HgPbAg₂SeS₃ (space group Cm) | r2SCAN+rVV10 | magnetic moment: 0.00 μB/formula unit
Cd₂SiF₆ (space group R3m) | DFT-r2SCAN | net magnetic moment: 0.00 μB/formula unit
CuZr₃S (space group Cmcm) | DFT-r2SCAN | magnetic moment: 0.00 μB/formula unit
cubic perovskite RuBaO₃ (space group Pm-3m) | DFT-HSE06 (remark: doubtful) | net magnetic moment: 2.17 μB per formula unit
MnTe₆O₁₃ (space group R-3) | r2SCAN+U | net moment: 0.00 μB/formula unit
PdMnS₂ (space group R-3m) | WC (remark: other calculations of this phase find no net moment) | net magnetic moment per f.u.: 1.95 μB
TaVCr4Ga2 (space group I4/mmm) | DFT-PBEsol (remark: doubtful; another spin order may be lower) | total magnetic moment per formula unit: 4.08 μB
FeAs (space group P6₃/mmc) | WC (remark: not the ground state) | magnetic moment: 0.83 μB/formula unit
RuTiSr₂O₆ (space group P4/mmm) | DFT-PBE | total magnetic moment per formula unit: 0.08 μB
MoRb₂O₄ (space group P2₁/c) | DFT-r2SCAN | total magnetic moment: 0.00 μB/formula unit
Mo₆NdTe₈ (space group R-3) | r2SCAN+rVV10 (remark: 4f moments left out) | magnetic moment: 0.00 μB/formula unit
Sc₂Ba₃P₄ (space group R-3m) | DFT-r2SCAN (remark: the magnetic order is undecided) | magnetic moment: 0.46 μB per formula unit
Ga₂NiSe₄ (space group P-42m) | PBEsol+SOC (remark: another spin order may be lower) | magnetic moment per formula unit: 1.53 μB
RuMgCsCl₆ (space group P312) | r2SCAN+rVV10 | total spin moment: 0.00 μB/formula unit
MoYO₄ (space group I4₁/amd) | DFT (LDA) (remark: another spin order may be lower) | total spin moment: 0.83 μB/formula unit
YCa₂H₂F₅ (space group Imm2) | DFT-r2SCAN | net magnetic moment per f.u.: 0.00 μB
AlFeRh₂ (space group P4/mmm) | DFT-r2SCAN | magnetic moment: 0.00 μB/formula unit
AuScLa (space group P4/nmm) | r2SCAN+rVV10 | net magnetic moment per f.u.: 0.00 μB
W₃O₁₃P₂ (space group Pnma) | r2SCAN+rVV10 | net moment: 0.68 μB/formula unit
BiMnO₅P (space group P2₁/c) | r2SCAN+U | magnetic moment per formula unit: 0.00 μB
FeMgRbF₆ (space group Imma) | DFT-r2SCAN | total spin moment: 0.00 μB/formula unit
InCoVF6 (space group P42nm) | DFT-r2SCAN | net magnetic moment: 0.00 μB/formula unit
NbNa₃O₄ (space group Pmn2₁) | r2SCAN+U | total magnetic moment: 0.00 μB per formula unit
NiVAsO6 (space group Cc) | r2SCAN+rVV10 (remark: another spin order may be lower) | net magnetic moment: 2.00 μB/formula unit